Simulation summary

With r2SCAN, we obtain for Ag2Y (I4/mmm, tetragonal) a wavelength of the dip in reflectivity of 700 nm and a reflectance at the dip of 46 %.

Calculations on SnInCu4Mn2 (R-3m, rhombohedral) with r2SCAN yield a wavelength of the dip in reflectivity of 490 nm and a reflectance at the dip of 46 %.

With r2SCAN, we obtain for Rh4Mn3Sc (Im-3m, cubic) a wavelength of the dip in reflectivity of 490 nm and a reflectance at the dip of 43 %.

Calculations on Au2Pd3Hf (Cmmm, orthorhombic) with r2SCAN yield a wavelength of the dip in reflectivity of 400 nm and a reflectance at the dip of 50 %.

Calculations on LaYAu2 (P4/mmm) with r2SCAN yield a wavelength of the dip in reflectivity of 580 nm and a reflectance at the dip of 52 %.

Calculations on Ru6Zr2C (Fm-3m, cubic) with r2SCAN yield a wavelength of the dip in reflectivity of 500 nm and a reflectance at the dip of 44 %.

With r2SCAN, we obtain for AlPtLaSi2 (I4mm, tetragonal) a wavelength of the dip in reflectivity of 410 nm and a reflectance at the dip of 49 %.

Calculations on In2LaSb2 (Cmcm, orthorhombic) with r²SCAN+rVV10 yield a wavelength of the dip in reflectivity of 540 nm and a reflectance at the dip of 60 %.